Calculated properties

HSE06 predicts that Au4ZrS4 [I-42m, tetragonal] has a volume of the unit cell (18 atoms) of 412.6 Å³.

r²SCAN+rVV10 predicts that Ba2TiSnO6 [Amm2, orthorhombic] has a volume of the conventional unit cell of 269.8 Å³ and a number of formula units Z of 2.

r2SCAN gives CuGa3O5 [P21/m] a unit-cell volume of 387.4 Å³, a number of atoms in the cell of 36 and a volume per atom of 10.76 Å³.

HSE06 gives SnGe7 [P-4m2, tetragonal] a volume of the unit cell of 194.9 Å³ and a number of atoms in the cell of 8.

PET-MAD-S 1.6+D3(BJ) (machine-learned potential) gives TaNbP2 [Imm2] a unit cell volume (8 atoms) of 124.6 Å³.

PBEsol predicts that Sc2Nb2SnC3 [P6_3/mmc, hexagonal] has a unit cell volume of 223.4 Å³ and a number of atoms in the cell of 16.

PBE gives NbReSi [Pnma, orthorhombic] a unit-cell volume of 184.8 Å³ and a number of formula units Z of 4.

EAM (force field) predicts that FeCoPt [Imm2, orthorhombic] has a cell volume (Z = 2) of 72.64 Å³.

PBEsol gives Na4IBr3 [Pm-3m, cubic] a unit cell volume (8 atoms) of 224.1 Å³.

PBEsol gives SnGeSc4Se8 [R3m, rhombohedral] a conventional cell volume (hexagonal axes, 42 atoms) of 1085 Å³.

LDA predicts that Mg2SbN [R-3m, rhombohedral] has a cell volume V (hexagonal axes, 12 atoms) of 195.6 Å³.

vdW-DF2 gives Zr6ZnSb2 [P-62m, hexagonal] a conventional cell volume (Z = 1) of 211.3 Å³.

HSE06+D3(BJ) predicts that C12F8N4O2 [C2/m, monoclinic] has a unit cell volume (52 atoms) of 639.6 Å³.

PBEsol predicts that cubic Rb2KFeF6 has a volume of the unit cell (40 atoms) of 695.1 Å³.

r2SCAN predicts that Ti3NbMo2C6 [C2/m, monoclinic] has a unit cell volume of 248.2 Å³, a number of atoms in the cell of 24 and a volume per atom of 10.34 Å³.

vdW-DF-cx predicts that Hf5Ni3 [P4/mmm, tetragonal] has a volume of the unit cell of 135.9 Å³ and a number of atoms in the cell of 8.

SevenNet-0 (machine-learned potential) gives VNi5 [F-43m] a unit-cell volume (24 atoms) of 275.1 Å³.

PBEsol+D3(BJ) predicts that infinite-layer SrCuO2 [P4/mmm] has a cell volume V (4 atoms) of 50.81 Å³ and a volume per atom of 12.70 Å³.

HSE06 predicts that CoPt4 [I4/mmm, tetragonal] has a volume of the unit cell (10 atoms) of 147.9 Å³ and a volume per atom of 14.79 Å³.

r²SCAN+rVV10 predicts that Mn2Sc2S5 [C2/m, monoclinic] has a unit-cell volume (36 atoms) of 699.1 Å³.

r2SCAN gives ThNiSn [F-43m] a conventional cell volume (12 atoms) of 282.8 Å³.

r2SCAN predicts that post-perovskite CaPtO3 has a volume of the unit cell of 230.3 Å³ and a number of atoms in the cell of 20.

r²SCAN+D3(BJ)-ATM predicts that Cs2K3AuO2Te [P-4m2, tetragonal] has a conventional cell volume of 299.7 Å³, a number of atoms in the cell of 9 and a volume per atom of 33.29 Å³.

LDA gives CdZnS2 [R3m] a conventional cell volume (hexagonal axes) of 252.3 Å³, a number of formula units Z of 3 and a volume per atom of 21.03 Å³.